With r2SCAN, we obtain for Ti2Nb2CN3 [P4mm] a volume of the conventional unit cell (8 atoms) of 82.40 Å³.
Calculations on NiAlO2 [C2/m] with r2SCAN yield a volume of the conventional unit cell (Z = 4) of 156.2 Å³ and a volume per atom of 9.760 Å³.
With r2SCAN, we obtain for Li4MgNiSn2 [#115] a volume of the conventional unit cell (8 atoms) of 134.7 Å³ and a volume per atom of 16.84 Å³.
Calculations on ZrTiVN4 [#36] with GFN1-xTB (tight binding) (remark: doubtful: it relaxed to a cell whose proportions differ from the given one's by over 8%) yield a volume of the conventional unit cell (Z = 4) of 244.5 Å³.
Calculations on K3Ca2UTe6 [#12] with r2SCAN+rVV10 yield a volume of the conventional unit cell of 858.0 Å³, a number of formula units Z of 2 and a volume per atom of 35.75 Å³.
Calculations on In2Ga2Al3Sb7 [#160] with PBEsol yield a volume of the conventional unit cell (hexagonal axes, Z = 3) of 1285 Å³ and a volume per atom of 30.59 Å³.
Calculations on AlH3 [#58] with revPBE+D3(BJ) yield a volume of the conventional unit cell of 213.9 Å³ and a number of formula units Z of 6.
With rSCAN, we obtain for InAs [#194] a volume of the conventional unit cell (4 atoms) of 93.15 Å³.